Calculated properties

When Nb5Pd4Au (space group P4/mmm) is calculated with PBEsol, the unit cell volume (10 atoms) is 159.8 Å³ and the volume per atom is 15.98 Å³. We ran r²SCAN+D4 on (C2H3NCl2)(C3N3Cl3)(Cl2) (space group P1) and found that its unit cell volume (Z = 1) is 344.7 Å³. We ran PBEsol on NbZrTi2Si8 (space group Amm2) and found that its volume of the conventional unit cell (Z = 2) is 352.3 Å³ and its volume per atom is 14.68 Å³. We ran r2SCAN on Ca3HgF8 (space group Pm-3m) and found that its unit cell volume (12 atoms) is 165.0 Å³. We ran WC on ordered CdSe0.5Te0.5 (space group P-4m2) and found that its unit cell volume (4 atoms) is 123.5 Å³. When ordered ScSbSe1.5Te1.5 (space group Cm) is calculated with SevenNet-0+D3(BJ) (machine-learned potential), the conventional cell volume is 549.5 Å³ and the number of atoms in the cell is 20. When TiRhCoCd (space group F-43m) is calculated with HISS, the unit cell volume is 226.7 Å³, the number of formula units Z is 4 and the volume per atom is 14.17 Å³. We ran PET-OMat-S+D3(BJ) (machine-learned potential) on Cu2PbTiSe4 (space group I-4) and found that its unit cell volume (16 atoms) is 392.7 Å³. When Al4NP3 (space group Amm2) is calculated with PBEsol, the conventional cell volume (16 atoms) is 280.1 Å³. We ran PBEsol on Ti6CN2O3 (space group C2/m) and found that its cell volume is 229.9 Å³ and its number of atoms in the cell is 24. When Sc4RuPd2Zn (space group R-3m) is calculated with mBEEF, the volume of the unit cell (hexagonal axes, Z = 3) is 426.2 Å³ and the volume per atom is 17.76 Å³. When PbBi2S4 (space group R-3m) is calculated with r²SCAN+rVV10, the volume of the conventional unit cell (hexagonal axes) is 548.9 Å³, the number of atoms in the cell is 21 and the volume per atom is 26.14 Å³. We ran r²SCAN+rVV10 on MoTcBr7 (space group P-1) and found that its unit cell volume is 514.3 Å³, its number of formula units Z is 2 and its volume per atom is 28.57 Å³. We ran HSE06+D3(BJ) on C17H10N5O8Se4 (space group P-1) (remark: doubtful: the cell isn't fully relaxed) and found that its unit cell volume is 1064 Å³ and its number of atoms in the cell is 88. When TiPtO4 (space group I4_1md) is calculated with r2SCAN, the unit-cell volume (Z = 4) is 256.9 Å³. When SbAs3P4 (space group P1) is calculated with PBE+D3(BJ), the volume of the conventional unit cell (8 atoms) is 163.9 Å³. We ran PBEsol on CdZn4SSe4 (space group Imm2) and found that its volume of the conventional unit cell is 456.2 Å³, its number of formula units Z is 2 and its volume per atom is 22.81 Å³. When VFeCoNi (space group Pmmm) is calculated with r2SCAN (remark: doubtful), the unit cell volume (Z = 1) is 45.22 Å³. We ran PBEsol on V8Si3Te7 (space group Amm2) and found that its conventional cell volume (36 atoms) is 778.7 Å³. When Pd5TlAs (space group P4/mmm) is calculated with r2SCAN, the cell volume V is 115.6 Å³, the number of atoms in the cell is 7 and the volume per atom is 16.51 Å³. We ran GFN1-xTB (tight binding) on zinc-blende BP (space group F-43m) and found that its cell volume (8 atoms) is 95.75 Å³. When TaCoRuAl (space group F-43m) is calculated with r2SCAN, the cell volume V is 222.6 Å³, the number of atoms in the cell is 16 and the volume per atom is 13.91 Å³. When BaGa2Si2O8 (space group C2/c) is calculated with r²SCAN+D4, the conventional cell volume (Z = 8) is 1522 Å³ and the volume per atom is 14.63 Å³. When Nb4AsP3 (space group Cm) is calculated with r²SCAN+SOC, the unit-cell volume is 261.8 Å³ and the number of formula units Z is 2.